First-principles data

PET-MAD-S 1.6 (machine-learned potential) gives Rb₂SbSeCl₅ (I4mm) a unit-cell volume (Z = 2) of 543.2 Å³.
r2SCAN+D3(BJ) predicts that Hf4ZrS10 (C2/m) has a unit-cell volume of 668.5 Å³, a number of formula units Z of 2 and a volume per atom of 22.28 Å³.
HSE06 hybrid DFT predicts that CdZn2Te3 (P3m1) has a unit-cell volume (Z = 2) of 372.9 Å³.
DFT (PBEsol) gives Sr₃Cd₂Sn₂ (Immm) a unit-cell volume of 447.6 Å³ and a number of formula units Z of 2.
DFT (PBEsol) predicts that TaSiCSn (Pmm2) has a unit-cell volume of 66.48 Å³, a number of atoms in the cell of 4 and a volume per atom of 16.62 Å³.
DFT (PBEsol) gives HgMg₂Te₂Se (P3m1) a unit-cell volume of 189.8 Å³, a number of atoms in the cell of 6 and a volume per atom of 31.63 Å³.
PET-OMAD-S (machine-learned potential) predicts that TaHfSi₂P₂ (P4mm) has a unit-cell volume of 93.21 Å³, a number of atoms in the cell of 6 and a volume per atom of 15.53 Å³.
BLYP predicts that CdAuP (P63/mmc) has a unit-cell volume of 135.8 Å³, a number of atoms in the cell of 6 and a volume per atom of 22.63 Å³.
DFT (PBEsol) predicts that GaBSb2 (P3m1) has a unit-cell volume (4 atoms) of 91.49 Å³ and a volume per atom of 22.87 Å³.
DFT (PBE) gives Sn₂SSe (Pmn2₁) a unit-cell volume of 215.8 Å³ and a number of formula units Z of 2.
MACE-MPA-0 (machine-learned potential) predicts that Ge₃Si₂ (I4₁/amd) has a unit-cell volume of 439.6 Å³, a number of formula units Z of 4 and a volume per atom of 21.98 Å³.
DFT (PBEsol) gives LiFe₂ZnAs₂ (Pmma) a unit-cell volume of 167.3 Å³ and a number of atoms in the cell of 12.
DFT (PBEsol) gives SiGeO₄ (C222₁) a unit-cell volume of 351.4 Å³ and a number of atoms in the cell of 24.
HSE06 hybrid DFT gives LiS (P6̄m2) a unit-cell volume (4 atoms) of 67.48 Å³.
rev-vdW-DF2 gives Y2SSe2 (R3m) a unit-cell volume (hexagonal axes) of 406.7 Å³, a number of formula units Z of 3 and a volume per atom of 27.12 Å³.
r2SCAN meta-GGA predicts that Ba₃SrMg₂Te₂O₁₂ (R3m) has a unit-cell volume (hexagonal axes) of 790.2 Å³ and a number of formula units Z of 3.
r2SCAN meta-GGA predicts that Ruddlesden–Popper Nd₂Ti₂O₅S₂ has a unit-cell volume (22 atoms) of 345.0 Å³.
rSCAN gives GaN (P6₃/mmc) a unit-cell volume (Z = 2) of 38.61 Å³ and a volume per atom of 9.651 Å³.
DFT (PBE) predicts that Ta₂V₃Si₃ (Ibam) has a unit-cell volume of 457.9 Å³ and a number of atoms in the cell of 32.
DFT-LDA gives BC8 Ge a unit-cell volume of 334.4 Å³, a number of atoms in the cell of 16 and a volume per atom of 20.90 Å³.
DFT (PBEsol) predicts that Li3Ag3Au5 (Cm) has a unit-cell volume (Z = 2) of 350.7 Å³ and a volume per atom of 15.94 Å³.
HSE06 hybrid DFT predicts that AuLiCuPSe₄ (I4̄) has a unit-cell volume (16 atoms) of 356.9 Å³ and a volume per atom of 22.31 Å³.
HSE06 hybrid DFT predicts that Heusler Pd₂ZrSn has a unit-cell volume (16 atoms) of 285.0 Å³.
r2SCAN+rVV10 gives HgIBr (Cc) a unit-cell volume (Z = 4) of 436.8 Å³.